## Pm-3m TbZn(110) on I-42d ZnSnAs2(110)
r²SCAN+rVV10 results
shortest nearest-neighbor distance across the interface: 2.50 Å
interface dipole: -1.07 eV

## La₆US₁₂ (space group R3̄)
r²SCAN+rVV10 results
number of electrons in occupied 5d states per La atom: 1.7
number of electrons in occupied 4f states per La atom: 0.2
band center ε_4f − E_VBM of occupied La states: -1.00 eV
number of electrons in occupied 6d states per U atom: 2.9
number of electrons in occupied 5f states per U atom: 2.8
band center ε_5f − E_VBM of occupied U states: -1.30 eV

## Cu₄AgZn₅ (space group P4/mmm)
r2SCAN results
reflectivity at 450 nm: 44 %
reflectivity at 550 nm: 78 %
reflectivity at 633 nm: 95 %
reflectivity at 650 nm: 96 %

## Ba₂Ca₂SbTe₂Cl (space group I4/mmm)
PBEsol results
remark: doubtful: the cell and its end members may not have kept one structure
ΔH_mix relative to Ba₄SbTe₂Cl (I4/mmm) and Ca₄SbTe₂Cl (I4/mmm): 50.34 meV/atom

## Cu₃Mo₂O₉ (space group P1̄)
r2SCAN results
one-dimensional rms displacement of Cu atoms at 0 K: 0.045 Å
one-dimensional rms displacement of Mo atoms at 0 K: 0.037 Å
one-dimensional rms displacement of O atoms at 0 K: 0.066 Å

## rhombohedral calcium cyanamide (011̄2)/cubic barium fluoride (111) interface
r²SCAN+rVV10 results
work of separation W_sep: 0.70 J m-2
shortest nearest-neighbor distance across the interface: 2.28 Å
interface dipole: 0.15 eV

## Y2CuP2 (space group P63/mmc)
r²SCAN, with independent particles results
extinction coefficient k of the film at 193 nm: 1.79
index of refraction of the film at 193 nm: 2.01
absorber thickness for OD = 3 at λ = 193 nm: 59 nm

## ordered Mg₀.₅Zn₀.₅In (space group R3̄m)
PET-MAD-S 1.6 (machine-learned potential) results
stiffness matrix element C44: 18.33 GPa
ν_VRH: 0.356
polycrystalline P-wave velocity: 3.283 km s⁻¹
transverse elastic wave velocity in the polycrystal: 1.552 km s⁻¹
Debye temperature from elastic wave velocities: 186.6 K

## V2Mo2Al (space group C2/m)
r2SCAN results
absolute value of eQV_zz/h at the molybdenum nucleus: 1.84 MHz
highest pure quadrupole resonance frequency of molybdenum: 0.550 MHz
Vzz(Al): 1.53 ×10²¹ V/m²
asymmetry parameter of the electric field gradient at Al: 0.35
absolute value of eQV_zz/h at the aluminum nucleus: 5.43 MHz
highest pure quadrupole resonance frequency of aluminum: 1.59 MHz

## BaNiAs (space group P2₁3)
r2SCAN results
ΔHf: -0.85 eV atom⁻¹

## H6CoN2Cl2 (space group Imma), neutral Cl vacancy, 44-atom cell
LC-ωPBE results
computed largest eigenvalue gap in the neighborhood of the Fermi level: 6.440 eV
computed E_gap (HOMO-LUMO): 6.440 eV
total spin magnetic moment of the cell: 5 Bohr magnetons
maximum atom-resolved spin moment: 1.790 Bohr magnetons

## La2NiGa (space group P21/m)
r2SCAN results
modulus of rigidity (G): 17.3 GPa
modulus of elasticity in tension: 47.3 GPa
Poisson's ratio σ: 0.36
ρ_calc: 6.74 g cm⁻³
bulk modulus: 56.6 GPa
universal elastic anisotropy index: 0.98

## NpPd₃ (space group Pm3̄m)
r2SCAN results
ΔHf: -0.72 eV atom⁻¹

## Hf₅TiC₆ (space group C2/m)
r2SCAN results
ħω_p: 3.62 eV
vF,rms: 7.08 ×10⁵ m/s
ρλ: 27.7 ×10⁻¹⁶ Ω m²
plasma frequency along the direction where it is lowest: 3.58 eV
ωp,max: 3.68 eV
resistivity scaling figure of merit ρλ for the best axis: 27.1 ×10⁻¹⁶ Ω m²

## BaRh₂Sb₂ (space group C2/c)
r²SCAN+rVV10, quasi-harmonic to first order results
average linear CTE at 300 K (r2SCAN): 10.3 10⁻⁶/K
linear thermal expansivity α averaged from 300 K to 1000 K using the r2SCAN meta-GGA: 10.5 10⁻⁶/K
r2SCAN-calculated mean Grüneisen constant at 300 K: 1.05
r2SCAN thermal pressure coefficient at 300 K: 1.72 MPa/K

## WC₂ (space group R3̄m), using the WB₂ cell parameters
r²SCAN+SOC results
computed bandgap energy: 0.00 eV